| Crystal | Space group | System | Functional | Remark | Result | experiment |
|---|---|---|---|---|---|---|
| Ir5Ag | P4/mmm, No. 123 | - | HSE06 hybrid DFT | doubtful: it includes the strain energy of another functional's geometry | ΔH_f 0.17 eV atom⁻¹ | - |
| Sr2Ru2GeN | Immm, No. 71 | - | r2SCAN meta-GGA | - | product of resistivity and electron mean free path along the least favourable axis 605 ×10⁻¹⁶ Ω m² | - |
| barium nitride hydride | R-3m, No. 166 | N_i defect | r2SCAN with HSE06 band edges | further charges may be stable | transition level ε(2+/3+) measured from the VBM 0.28 eV; transition level ε(2+/3+) measured down from the CBM 1.71 eV; transition level ε(1+/2+) measured from the VBM 0.47 eV; transition level ε(1+/2+) measured down from the CBM 1.51 eV | - |
| chalcopyrite copper aluminum diselenide | I-42d, No. 122 | free carriers (electrons) | r2SCAN+SOC | - | largest ratio of power factor to scattering time at 600 K with a thermopower of at least 100 μV/K in magnitude 4.3 ×10¹⁰ W/(m K² s); largest ratio of power factor to scattering time at 900 K with a thermopower of at least 100 μV/K in magnitude 8.6 ×10¹⁰ W/(m K² s) | - |
| Ba2MgBi2 | Ibam, No. 72 | free carriers (electrons) | r2SCAN+SOC | The undoped crystal's own electrons and holes change the coefficient by 10 μV/K or more up to 10¹⁸ per cm³ at 600 K and up to 10¹⁹ at 900 K, and the second set's often at heavier doping and lower temperature too. Those values hang on the gap, and on giving electrons and holes the same relaxation time. r2SCAN usually makes a gap too narrow. HSE06 gives these bands a gap of 0.51 eV | maximum PF/τ at 300 K 8.2 ×10¹⁰ W/(m K² s); maximum PF/τ at 600 K 25 ×10¹⁰ W/(m K² s); maximum PF/τ at 900 K 44 ×10¹⁰ W/(m K² s) | - |
| CsBiMgTe3 | P21/m | - | r2SCAN+rVV10 | - | occupied Te 5s band center relative to the valence band maximum -10.03 eV; 5p-projected electron count per Te site in the occupied bands 4.9; occupied Te 5p band center relative to the valence band maximum -1.46 eV | - |
| AlGa3N3As | Cm | - | r2SCAN meta-GGA | - | density of states within about 0.2 eV of the Fermi energy 0.057 states/eV per atom | - |
| Y2SiP | Cmcm, No. 63 | - | r2SCAN meta-GGA | - | cell volume per atom 22.5 Å^3/atom | - |
| aluminum monoxycarbide | R-3m, No. 166 | - | HSE06+SOC | - | undoped Seebeck coefficient at 900 K in the density-of-states scattering model -954 uV/K | - |
| CdMn7In16O32 | C2, No. 5 | - | r2SCAN+U | - | cell volume per atom 13.2 Å^3/atom | - |
| C16H12CoN2O6 | P21/c | - | r2SCAN+rVV10 | - | nitrogen electric field gradient (V_zz) -7.94 ×10²¹ V/m²; EFG asymmetry parameter η at the N site 0.05; magnitude of C_Q(N) 3.93 MHz; highest pure quadrupole resonance frequency of nitrogen 3.00 MHz; cobalt electric field gradient (V_zz) 10.4 ×10²¹ V/m²; EFG asymmetry parameter η at the Co site 0.72 | - |
| Rb2TaMnF6 | Fm-3m, No. 225 | - | MACE-MPA-0 (machine-learned potential) | - | cell volume per atom 17.8 Å^3/atom | - |
| BaSr5 | P-62m, No. 189 | - | r2SCAN meta-GGA | metallic, and in good metals electrons carry most of the heat | B/G ratio 1.50; longitudinal speed of sound 2.80 km/s; shear wave velocity 1.66 km/s; average acoustic velocity 1.84 km/s; T_D 142 K; amorphous limit of the lattice thermal conductivity 0.23 W m-1 K-1 | - |
| Cr2P3TeO12 | Cc | - | r2SCAN+U | - | conduction-band density-of-states effective mass 3.6 m_e; effective density of states in the conduction band at 300 K 1.7e+20 per cm³; energy offset of the next same-spin conduction band 0.01 eV; energy distance to the bottom of the conduction band of opposite spin 0.06 eV; hole effective mass m_p* 14 m_e; hole DOS effective mass 10 m_e | - |
| LiGdSe2 | I41/amd, No. 141 | - | r2SCAN meta-GGA | - | calculated E_g 2.09 eV | - |
| Zn3NiS5 | Pmn21, No. 31 | - | r2SCAN+rVV10 | - | cell volume per atom 18.1 Å^3/atom | - |
| Ba2UZrO6 | C2/m, No. 12 | - | r2SCAN+U | - | distance to the convex hull 10 meV per atom; D_calc 7.23 g/cm3 | - |
| Ti3TcZn | I4mm, No. 107 | - | r2SCAN meta-GGA | - | ΔH_f -0.35 eV atom⁻¹ | - |
| Ca5In2Sb | I4/mcm, No. 140 | - | r2SCAN meta-GGA | - | cell volume per atom 31.7 Å^3/atom | - |
| defect chalcopyrite cadmium gallium selenide | - | free carriers (electrons) | r2SCAN+SOC | - | absolute Seebeck coefficient S(T = 600 K) at doping level N = 1e+18 cm⁻³ -362 uV/K; absolute Seebeck coefficient S(T = 600 K) at doping level N = 1e+19 cm⁻³ -177 uV/K; absolute Seebeck coefficient S(T = 600 K) at doping level N = 1e+20 cm⁻³ -57 uV/K | - |
| V3Fe5 | Cmmm | - | r2SCAN meta-GGA | - | shear elastic modulus 98.1 GPa; Young's modulus 239 GPa; Poisson ratio (ν) 0.22; D_calc 7.28 g/cm3; hydrostatic bulk modulus 143 GPa; universal anisotropy index A^U 0.07 | - |
| Ni3In2Se2 shandite | - | (11-20) biaxial strain, ε = -0.75% | PET-OMAD-S (machine-learned potential) | - | lowest optical phonon frequency at Γ (imaginary shown as negative) 81.32 cm-1 | - |
| YGe3 | Cmcm | - | r2SCAN meta-GGA | - | cell volume per atom 20.7 Å^3/atom | - |
| zirconium disulfide | Fd-3m, No. 227 | - | r2SCAN shifted to the HSE06 gap | - | static index of refraction (electronic only) 2.84; ion-clamped dielectric constant 8.06; index of refraction n for 589 nm light 3.37; photon energy at which the direct absorption coefficient reaches 1 μm⁻¹ 1.39 eV; calculated E_onset − E_g 0.14 eV; photon energy at which the direct absorption coefficient reaches 10 μm⁻¹ 2.37 eV | ZrS2 (CdI2 type, P-3m1): electronic permittivity = 9.23 (in the basal plane, 298 K, infrared reflectance); ZrS2 (P-3m1): refractive index = 3.14 (in the basal plane) |
| SrAgAlSn2 | I-4m2 | - | r2SCAN meta-GGA | - | L* (CIELAB colour) 81; CIELAB a* -3; b* value 2; CIELAB chroma C* 4 | - |
| YBi3Te6 | P21/m, No. 11 | - | r2SCAN shifted to the HSE06 gap+SOC | - | calculated E_onset − E_g 0.19 eV; photon energy at which the direct absorption coefficient reaches 10 μm⁻¹ 1.07 eV; direct contribution to the absorption coefficient at 589 nm 49 per μm; ideal solar cell efficiency for a 0.5 μm thick absorber with direct absorption only 2.6 % | - |
| Ba2CeTaO6 | C2/m | - | r2SCAN+U | - | onset of opposite-spin states below the top of the valence band 3.09 eV; onset of opposite-spin states above the bottom of the conduction band 0.08 eV | - |
| Ba2GdNbO6 | I4/m | - | r2SCAN meta-GGA | - | magnetization 0.53 T | - |
| L12 ScAl3 | Pm-3m | - | r2SCAN meta-GGA | - | DOS(E_F) 0.30 per eV per atom | - |
| CoNi2PdAl4 | R-3m | - | r2SCAN meta-GGA | - | net magnetic moment μ 0.00 μB per atom | - |
| wurtzite indium antimonide | - | - | DFT-LDA | - | lowest optical phonon frequency at Γ (imaginary shown as negative) 28.78 cm-1 | - |
| ScNbZn6 | P4/mmm, No. 123 | - | r2SCAN meta-GGA | - | interband part of Im ε(ω) at a photon energy of 3 eV 12; interband part of Im ε(ω) at a photon energy of 5 eV 15 | - |